We ran r2SCAN on Na2PdCl4 [P4/ncc] and found that its energy above hull is 0.0 meV/atom, its cohesive energy is 3.12 eV/atom and its density is 2.85 g/cm³.
When Co3Pd2 [P-6m2] is calculated with PBEsol, the formation energy is 0.09 eV/atom.
We ran r²SCAN+rVV10 on orthorhombic DyCl3 (001) covered by tetragonal ZrO2 (001), fit 2 and found that its work of separation is 0.475 J/m², its shortest distance across is 2.27 Å and its interface dipole is -0.837 eV.
When SnS [Cmcm] is calculated with r²SCAN + spin-orbit coupling (remark: The undoped crystal's own electrons and holes change the coefficient by 10 μV/K or more up to 10¹⁹ per cm³ at 900 K, and the second set's often at heavier doping and lower temperature too. Those values hang on the gap, and on giving electrons and holes the same relaxation time. r2SCAN usually makes a gap too narrow. HSE06 gives these bands a gap of 1.31 eV), the undoped carriers of each sign (600 K) is 1.6e+16 per cm³ and the undoped carriers of each sign (900 K) is 5.2e+17 per cm³.
We ran r2SCAN on AgZnCo4Se8 [F-43m] and found that its formation energy is -0.37 eV/atom.
When RbCaH3 [Pm-3m] (+2.4% biaxial strain in the (001) plane, other dimensions held) is calculated with PBEsol+D3(BJ) (remark: doubtful), the hole mass (harmonic mean over directions) is 1.277 m_e.
We ran r2SCAN on CuCrGeS4 [Imma] (at 600 kelvin) and found that its lattice thermal conductivity within one 100 nm grain (a) is 2.6 W/(m K), its lattice thermal conductivity within one 100 nm grain (b) is 2.5 W/(m K) and its lattice thermal conductivity within one 100 nm grain (c) is 2.5 W/(m K).
We ran r2SCAN on Zr8Sn2C3N3 [P-3m1] and found that its states at the Fermi level is 0.28 per eV per atom.
We ran r2SCAN on Ti2Ni2SnSb [I-42d] and found that its bulk modulus is 138 GPa.
When Nd3Th4N7 [R3] (wavelength: 633, thickness: 10) is calculated with PBEsol, the redness a* is 6, the yellowness b* is -18, the chroma C* is 19, the share of sunlight that a flat surface absorbs is 46 %, the transmittance of daylight through a film 10 nm thick is 81 % and the width of the hyperbolic range of photon energy is 0.00 eV.
When selenium replacing sulfur in Al4(P2S6)3 [C2] (4c site (0.08, 0.18, 0.23), most favorable growth conditions for this defect) is calculated with r²SCAN+rVV10 with HSE06 band edges (remark: further charges may be stable), the formation energy with Fermi level in mid gap is 0.02 eV.
When KPrPdO3 [C2/m] is calculated with r2SCAN, the highest phonon frequency is 711 cm-1, the highest longitudinal phonon frequency at gamma is 711 cm-1, the mean phonon frequency is 266 cm-1, the Debye temperature of the mean phonon frequency is 510 K, the widest phonon gap is 41 cm-1 and the zero point energy is 49.4 meV/atom.
When CoNiIr2 [I-4m2] is calculated with r2SCAN, the mean Bader charge (Co) is 0.47 e, the mean Bader charge (Ni) is 0.21 e and the mean Bader charge (Ir) is -0.34 e.
We ran r²SCAN+rVV10 on C14H9Cu2N5S2 [P21] and found that its mean electron effective mass is 4.30 m_e.
When the (010) surface of Cs2OsO2F4 [C2/m] (6.3 Å thick film) is calculated with HSEsol+SOC, the surface electron affinity is 2.85 eV.
We ran r2SCAN on Sc12Co5Zn [Immm] and found that its states at the Fermi level is 0.81 per eV per atom.